DFT results

crystal	system	functional	remark	interlayer binding energy E<sub>b</sub> of the two sheets [J m-2]
SnSSe	sheet, bilayer, 180° twist, Se on top of S	PET-MAD-S 1.6+D3(BJ) (machine-learned potential)	-	0.164
BiSbSe<sub>3</sub>	sheet, parallel-stacked bilayer with Se directly above non-interfacial Se	vdW-DF-C09	-	0.422
GaTe	sheet, 180°-twisted bilayer with Te in the hollow position	PBE+D3	-	0.261
MgCl<sub>2</sub>	sheet, parallel-stacked bilayer with Cl directly above non-interfacial Cl	PET-OMat-S+D3(BJ) (machine-learned potential)	-	0.195
ScBiSe2Te	sheet, two layers, parallel, Te over Se	PBE+D3(BJ)	-	0.260
Al2TeSe	sheet, two layers, turned 180°, Se over Te	PET-OMat-S+D3(BJ) (machine-learned potential)	-	0.185
ordered In<sub>0.5</sub>Ga<sub>0.5</sub>Se	sheet, bilayer, 180° twist, Se on top of Ga	PBE+D3	doubtful: it includes the strain energy of another functional's geometry	0.269
SnS2	sheet, two layers, turned 180°, S over S	revPBE+D3	-	0.198
CaCl2	sheet, two layers, parallel, Cl over Ca	PBEsol+D3(BJ)	-	0.266
Bi2S3	sheet, two layers, parallel, S over S	r2SCAN+D3(BJ)	-	0.173
PtSSe	sheet, parallel-stacked bilayer, Se on top of S	PBE+D3(BJ)	-	0.285
ScSbTe<sub>3</sub>	sheet, parallel-stacked bilayer, Te on top of Sb	LDA	-	0.280
MoTe<sub>2</sub>	sheet, 180°-twisted bilayer with Te in the hollow position	r2SCAN+rVV10	doubtful: two programs disagree under rev-vdW-DF2	0.292
PtO<sub>2</sub>	sheet, 180°-twisted bilayer, O-on-O stacking	LDA	-	0.052
InBiSeTe<sub>2</sub>	sheet, bilayer, 180° twist, Te on top of In	PET-OMAD-S+D3(BJ) (machine-learned potential)	-	0.691
InS	sheet, parallel-stacked bilayer, S on top of In	optB88-vdW	-	0.333
WSeTe	sheet, 180°-twisted bilayer with Se in the hollow position	LDA	-	0.156
BiSnSbS<sub>4</sub>	sheet, parallel bilayer, S-on-S stacking	rev-vdW-DF2	-	0.169
ordered GaSe<sub>0.5</sub>S<sub>0.5</sub>	sheet, parallel-stacked bilayer, Se on top of Ga	LDA	-	0.154
AsSbSe<sub>2</sub>Te	sheet, 180°-twisted bilayer, Se-on-Se stacking	SevenNet-0+D3(BJ) (machine-learned potential)	-	0.247
ordered AlSe<sub>0.5</sub>S<sub>0.5</sub>	sheet, parallel-stacked bilayer, Se on top of Al	r2SCAN+D3(BJ)	-	0.237
GeBi<sub>2</sub>SeTe<sub>3</sub>	sheet, bilayer, 180° twist, Se on top of Bi	rVV10	-	0.398
HfSe<sub>2</sub>	sheet, parallel-stacked bilayer with Se directly above non-interfacial Se	LDA	-	0.224
GeSSe	sheet, bilayer, 180° twist, S on top of Ge	LDA	-	0.215
Cd2AsBr	free-standing 2D crystal, two layers, parallel, Cd over Cd	SevenNet-l3i5+D3(BJ) (machine-learned potential)	-	0.267
PbSrPI	sheet, bilayer, 180° twist, Pb on top of P	rev-vdW-DF2	-	0.259
ordered In<sub>0.5</sub>Ga<sub>0.5</sub>S	sheet, bilayer, 180° twist, S on top of In	rev-vdW-DF2	-	0.253
BiSbSTe<sub>2</sub>	sheet, parallel-stacked bilayer, Te on top of Sb	PBE+D3(BJ)	-	0.383